Simulation summary

Calculations on substitutional Sn on the P site in monoclinic Cu3POSe3 (No. 8) with a hydrogen-like model (on r2SCAN's band mass) (remark: a hydrogen-like estimate) yield an acceptor ionisation energy (E_A − E_V) of 0.06 eV and an energy separation between the deepest defect level and the nearest band edge of 0.06 eV. Calculations on substitutional B on the C site in trigonal C4H (No. 164) with r2SCAN+rVV10, against HSE06's band edges yield an acceptor ionisation energy (E_A − E_V) of 0.38 eV, an energy separation between the deepest defect level and the nearest band edge of 0.38 eV, a photon energy at the acceptor emission maximum of 4.35 eV and a classical barrier for nonradiative carrier capture of 32.14 eV. With r2SCAN+rVV10, against HSE06's band edges, we obtain for substitutional Sn on the Te site in trigonal GeAs4Te7 (No. 164) an acceptor ionisation energy (E_A − E_V) of 0.16 eV and an energy separation between the deepest defect level and the nearest band edge of 0.16 eV.